{"compound": "V2Al", "space_group": "Fmmm", "method": "r²SCAN", "conventional cell volume [Å³]": 166.6, "number of atoms in the cell": 12}
{"compound": "BrCuSSr", "space_group": "No. 129", "method": "HSE06", "unit cell volume (Z = 2) [Å³]": 188.7, "volume per atom [Å³]": 23.59}
{"compound": "LaNiBi", "space_group": "F-43m", "method": "PBEsol", "cell volume V [Å³]": 291.0, "number of formula units Z": 4, "volume per atom [Å³]": 24.25}
{"compound": "potassium lithium palladium chloride (KLiPdCl6)", "space_group": "No. 149", "method": "mBEEF", "unit cell volume (9 atoms) [Å³]": 240.8}
{"compound": "yttrium silver sulfide (YAgS2)", "space_group": "No. 113", "method": "PBEsol", "unit cell volume [Å³]": 168.0, "number of atoms in the cell": 8}
{"compound": "PbZrO3", "space_group": "I4/m", "method": "PET-OMat-S (machine-learned potential)", "unit cell volume (Z = 8) [Å³]": 725.9, "volume per atom [Å³]": 18.15}
{"compound": "vanadium aluminum nitride (V2AlN)", "space_group": "No. 194", "method": "PBEsol", "unit cell volume (8 atoms) [Å³]": 91.23, "volume per atom [Å³]": 11.40}
{"compound": "titanium platinum selenide (Ti3PtSe8)", "space_group": "No. 164", "method": "BEEF-vdW", "remark": "doubtful: it relaxed to a cell whose proportions differ from the given one's by over 8%", "cell volume V [Å³]": 293.0, "number of formula units Z": 1}
{"compound": "Dy-Sc-Bi compound DySc2Bi", "space_group": "No. 63", "method": "r²SCAN", "unit cell volume [Å³]": 423.0, "number of atoms in the cell": 16}
{"compound": "O48Pb16PdTi11Zr4", "space_group": "No. 42", "method": "r2SCANh", "cell volume V [Å³]": 4218, "number of atoms in the cell": 320}
{"compound": "CoGe2NiSi2", "space_group": "No. 160", "method": "HSE06", "unit cell volume (hexagonal axes) [Å³]": 245.5, "number of atoms in the cell": 18}
{"compound": "Ni", "method": "r²SCAN", "unit cell volume [Å³]": 42.10, "number of atoms in the cell": 4, "volume per atom [Å³]": 10.53}